Calculated properties

Task: estimate the PET-MAD-S 1.6 (machine-learned potential) result for zinc-blende TaN [F-43m].
Answer: E_f -0.83 eV atom⁻¹
Experiment gives TaN (phase not stated) a formation enthalpy of -58.2 kcal/mol (298 K).

Q: What does DFT (r2SCAN) give for troilite FeS?
A: The pressure derivative of the band gap is -8.4 meV/GPa, the calculated dE_g/d ln V is 0.71 eV, the calculated direct band gap deformation potential ∂Eg,dir/∂ln V is 0.61 eV, the logarithmic volume derivative of the magnetic moment is 0.33 and the K is 84.6 GPa.
Experiment gives it a bulk modulus of 82 GPa (troilite, single crystal, 298 K, DAC XRD compression).

Q: What does DFT (r2SCAN) give for MgCdO2 [I-42d] (remark: signs depend on the cell's orientation)?
A: The piezoelectric stress coefficient e14 is 0.80 C/m² and the piezoelectric stress coefficient e36 is 0.87 C/m².

Task: estimate the DFT (PBEsol) result for neutral Pb_Se in Pb7S5Se2 [#139] (supercell of 28 atoms).
Answer: calculated electronic gap between occupied and empty levels 0.000 eV

Q: What does DFT (r2SCAN) give for SrCaSn2 [P4/mmm]?
A: The Ca NQCC (absolute value) is 1.33 MHz, the position of the highest-frequency peak in the calcium NQR spectrum is 0.285 MHz, the main component Vzz of the EFG tensor at Sn is -25.9 ×10²¹ V/m² and the asymmetry parameter η of the Sn EFG tensor is 0.09.

Task: estimate the r2SCAN+SOC result for conduction-band electrons in As7BiGa8 [#216] (remark: The undoped crystal's own electrons and holes change the coefficient by 10 μV/K or more up to 10¹⁸ per cm³ at 300 K, up to 10¹⁸ at 600 K and up to 10¹⁹ at 900 K, and the second set's often at heavier doping and lower temperature too. Those values hang on the gap, and on giving electrons and holes the same relaxation time. r2SCAN can close a real gap).
Answer: thermopower S with 1e+18 carriers/cm³ at 600 K -76 μV K⁻¹ and thermopower S with 1e+19 carriers/cm³ at 600 K -87 μV K⁻¹

Task: estimate the r2SCAN+SOC result for Cl6MnRbTi [#15].
Answer: spin magnetisation 0.27 T

Task: estimate the DFT (PBEsol) result for AgBa [#63].
Answer: K0 25 GPa

Q: What does DFT (r2SCAN) give for GeIr3Y2 [#194]?
A: The worst-axis ρ0λ is 22.6 ×10⁻¹⁶ Ω m².

Q: What does r2SCAN with HSE06 band edges give for Vac_S in Al2BiS4 [#126]?
A: The emission FWHM at 300 K for hole capture in charge state +1 is 0.56 eV.

Task: estimate the SG4 result for the (11-20) face of BiTeY2 [#166] (film 10.9 angstroms in thickness) (remark: doubtful: it includes the strain energy of another functional's geometry).
Answer: surface formation energy 0.91 J m⁻²

Q: What does r2SCAN+rVV10 give for GdNpCl6 [C2]?
A: The net spin moment is 0.00 μB/atom.

Task: estimate the r2SCAN+rVV10 result for TaC (100)/Lu2Ti2O7 (100) (remark: this method failed a lab check: work of separation).
Answer: work of separation W_sep 1.20 J m⁻²

Task: estimate the r2SCAN+rVV10 result for C14H15N5O4 [P-1].
Answer: electron effective mass mn* (density of states) 7.3 m₀, effective density of states in the conduction band at 300 K 5e+20 cm⁻³, energy separation to the next conduction band 0.20 eV, hole effective mass 3.4 m₀, mh* (DOS) 5.0 m₀ and effective density of states at the valence band edge at 300 K 2.8e+20 cm⁻³

Task: estimate the r2SCAN+rVV10 shifted to the HSE06 gap result for CsGeKSSe2 [#12].
Answer: index of refraction along b at a wavelength of 589 nm 1.99, refractive index at 589 nm for light polarized at 62° to a 2.17 and 589 nm refractive index for polarization 23° off the c-axis 2.20

Q: What does DFT (r2SCAN) give for AlErPt [#62] (remark: 4f levels left out)?
A: The calculated fundamental gap including spin–orbit effects is 0.00 eV.

Task: estimate the evGW0@r2SCAN result for ordered InTe0.5Se0.5 [#69].
Answer: calculated band gap 0.62 eV

Task: estimate the DFT (r2SCAN) result for AgInSSe [#9].
Answer: calculated band gap 0.62 eV

Q: What does GW (G₀W₀@r2SCAN) give for Ca3GaN3 [#176]?
A: The calculated band gap is 1.91 eV.

Q: What does vdW-DF2 give for NaBaScWO6 [F-43m] (remark: without LO-TO splitting)?
A: The highest Γ-point phonon frequency is 811 cm⁻¹.

Q: What does DFT (r2SCAN) give for CaPtV2O8 [P-3m1]?
A: The shear modulus of elasticity is 23.7 GPa, the Young's modulus E is 65.6 GPa, the Poisson ratio is 0.38, the density is 4.59 g/cm^3, the K is 91.1 GPa and the universal anisotropy index A^U is 2.3.

Q: What does DFT (r2SCAN) give for Sc3SiSe2 [C2/c]?
A: The elastic tensor component C46 is 17.8 GPa.

Q: What does r2SCAN+rVV10 give for CsNaRhCl6 [P312]?
A: The first-neighbor distance r(Rh–Cl) is 2.33 Å, the first-neighbor distance r(Na–Cl) is 2.74 Å and the first-neighbor distance r(Cs–Cl) is 3.41 Å.

Q: What does r2SCAN+U give for K4VF6 [R-3c]?
A: The occupation n_3p per K atom is 6.0, the centre of gravity of the occupied K 3p states with respect to the top of the valence band is -14.41 eV, the occupation n_3d per V atom is 3.4, the centre of gravity of the occupied V 3d states with respect to the top of the valence band is -0.81 eV, the occupation n_2p per F atom is 5.7 and the centre of gravity of the occupied F 2p states with respect to the top of the valence band is -5.55 eV.

Task: estimate the PBEsol+D3 result for AuH2Li [#166] (-2% uniaxial deformation along [11-20]).
Answer: total energy per atom referenced to zero strain 0.782 meV per atom and uniaxial stress (tension positive) -1.304 GPa

Q: What does r2SCAN+rVV10 give for amorphous S0.82In0.11Sn0.07 (remark: a learned potential made the glass)?
A: The clamped-ion relative permittivity is 6.31 and the static dielectric constant (electronic + ionic) is 10.8.

Q: What does DFT (r2SCAN) give for N3Th2V [#71]?
A: The shear modulus of elasticity is 113 GPa and the Young's modulus E is 284 GPa.

Task: estimate the r2SCAN+rVV10 result for BiSr [#189] (nonmagnetic calculation).
Answer: density 6.29 g/cm^3, cohesive energy 3.26 eV atom⁻¹ and DOS at EF 0.258 per eV per atom

Task: estimate the MACE-MPA-0 (machine-learned potential) result for CaGa2Li2Sc [#164].
Answer: minimum optical phonon frequency ω_min at the Γ point (imaginary modes negative) 82.04 cm⁻¹

Task: estimate the DFT (r2SCAN) result for neutral Vac_Sr in CaPt7Si2Sr2 [#12] (supercell of 36 atoms).
Answer: mean radial displacement of the defect's first coordination shell (positive outward) -0.048 Å and maximum host-atom displacement 0.431 Å

Task: estimate the B3LYP result for AsO5RbTi [#33].
Answer: calculated direct band gap 5.23 eV

Task: estimate the HSE06 with r2SCAN's spin-orbit shift result for HfNBr/In2Se3-tet bilayer.
Answer: calculated energy gap of In2Se3-tet 1.504 eV and calculated energy gap of HfNBr 2.972 eV